{"compound": "indium gallium selenide (InGaSe₃)", "space_group": "#169", "method": "r2SCAN+rVV10", "cell volume V [Å³]": 798.0, "number of atoms in the cell": 30}
{"compound": "magnesium tin telluride (Mg₂SnTe₄)", "space_group": "#121", "method": "PET-MAD-S 1.6+D3(BJ) (machine-learned potential)", "unit cell volume (14 atoms) [Å³]": 491.5}
{"compound": "Ti₂SnC MAX phase", "space_group": "#194", "method": "LDA", "unit-cell volume (8 atoms) [Å³]": 113.4, "volume per atom [Å³]": 14.17}
{"compound": "cadmium manganese selenide (CdMnSe₂)", "space_group": "#156", "method": "PBEsol", "remark": "not the ground state", "volume of the conventional unit cell (Z = 1) [Å³]": 105.5}
{"compound": "intermetallic InSnBi", "space_group": "#156", "method": "PET-OMAD-S (machine-learned potential)", "conventional cell volume (3 atoms) [Å³]": 82.76, "volume per atom [Å³]": 27.59}
{"compound": "calcium tin oxide (Ca₃Sn₂O₇)", "space_group": "#63", "method": "r²SCAN", "unit cell volume [Å³]": 634.1, "number of atoms in the cell": 48, "volume per atom [Å³]": 13.21}
{"compound": "intermetallic Au₂Mn", "space_group": "#12", "method": "HSE06", "unit cell volume (6 atoms) [Å³]": 102.9}
{"compound": "lutetium boride (LuB)", "space_group": "#11", "method": "r2SCAN+D3(BJ)", "unit-cell volume [Å³]": 64.99, "number of formula units Z": 2, "volume per atom [Å³]": 16.25}
{"compound": "FeCoPd2", "space_group": "Pmmm", "method": "MACE-MPA-0 (machine-learned potential)", "volume of the unit cell (4 atoms) [Å³]": 55.08}
{"compound": "KNb2S4", "space_group": "Pmm2", "method": "r²SCAN", "cell volume [Å³]": 158.8, "number of atoms in the cell": 7, "volume per atom [Å³]": 22.69}
{"compound": "intermetallic BaPdInAl", "space_group": "#160", "method": "HSEsol+SOC", "unit cell volume (hexagonal axes) [Å³]": 317.7, "number of formula units Z": 3, "volume per atom [Å³]": 26.48}
{"compound": "Ag2HgGeTe4", "space_group": "I-42m", "method": "PET-OMat-S+D3(BJ) (machine-learned potential)", "volume of the unit cell (Z = 2) [Å³]": 507.4, "volume per atom [Å³]": 31.71}
{"compound": "potassium gold chloride (KAuCl₂)", "space_group": "#140", "method": "r²SCAN", "unit-cell volume [Å³]": 450.1, "number of atoms in the cell": 16}
{"compound": "rubidium cobalt palladium fluoride (Rb₂CoPdF₆)", "space_group": "#12", "method": "r2SCAN+U", "unit cell volume (20 atoms) [Å³]": 315.4}
{"compound": "Ta2VMo", "space_group": "Fm-3m", "method": "r²SCAN", "volume of the conventional unit cell (Z = 4) [Å³]": 263.7}
{"compound": "L12 Pt₃Pb", "method": "LDA", "conventional cell volume [Å³]": 65.91, "number of atoms in the cell": 4}
{"compound": "sodium iron hafnium telluride (NaFeHfTe₄)", "space_group": "#8", "method": "SevenNet-0 (machine-learned potential)", "unit cell volume (Z = 2) [Å³]": 392.5}
{"compound": "intermetallic ScRhPt₂", "space_group": "#123", "method": "r²SCAN", "unit-cell volume [Å³]": 61.55, "number of formula units Z": 1, "volume per atom [Å³]": 15.39}
{"compound": "arsenopyrite-type RuSbTe", "space_group": "P21/c", "method": "r²SCAN", "unit cell volume [Å³]": 267.7, "number of formula units Z": 4, "volume per atom [Å³]": 22.31}
{"compound": "ScAlO3", "space_group": "C2/m", "method": "SevenNet-0 (machine-learned potential)", "cell volume [Å³]": 231.4, "number of formula units Z": 4}
{"compound": "Y2Zn2In", "space_group": "P4/mbm", "method": "PBEsol", "unit cell volume (10 atoms) [Å³]": 218.5}
{"compound": "Tl₂PbGe₂Te₄", "space_group": "#12", "method": "r²SCAN", "conventional cell volume (Z = 2) [Å³]": 584.6}
{"compound": "lead mercury sulfide (PbHg₄S₅)", "space_group": "#139", "method": "r²SCAN", "volume of the unit cell (Z = 2) [Å³]": 444.3, "volume per atom [Å³]": 22.21}
{"compound": "LiBaAuSbAs", "space_group": "#129", "method": "r²SCAN", "volume of the unit cell (Z = 2) [Å³]": 246.2}
{"compound": "Sc3IrGa5", "space_group": "P-62m", "method": "PBEsol", "cell volume V [Å³]": 153.2, "number of atoms in the cell": 9}
{"compound": "intermetallic NbMo₃", "space_group": "#123", "method": "SevenNet-0 (machine-learned potential)", "cell volume [Å³]": 65.76, "number of formula units Z": 1, "volume per atom [Å³]": 16.44}
{"compound": "Sc2Al", "space_group": "P63/mmc", "method": "LAK", "volume of the conventional unit cell (Z = 2) [Å³]": 129.7, "volume per atom [Å³]": 21.62}
{"compound": "LiCuO", "space_group": "I4/mmm", "method": "PET-OMAD-S+D3(BJ) (machine-learned potential)", "volume of the conventional unit cell (24 atoms) [Å³]": 256.1, "volume per atom [Å³]": 10.67}
{"compound": "Ti₂Fe₂Rh₂GaAl", "space_group": "#115", "method": "r²SCAN", "cell volume V [Å³]": 104.0, "number of formula units Z": 1, "volume per atom [Å³]": 13.00}
{"compound": "Zr₃SnSe₆Te₂", "space_group": "#1", "method": "rev-vdW-DF2", "conventional cell volume (12 atoms) [Å³]": 333.9}
{"compound": "In₂AlN₂As", "space_group": "#8", "method": "r²SCAN", "conventional cell volume [Å³]": 420.8, "number of formula units Z": 4}
{"compound": "intermetallic VMo", "space_group": "#221", "method": "LDA", "volume of the conventional unit cell [Å³]": 27.32, "number of formula units Z": 1}